Simulation summary

## CsLiZrCl6 (space group P-31c)
HSE06 results
calculated band gap: 5.1 eV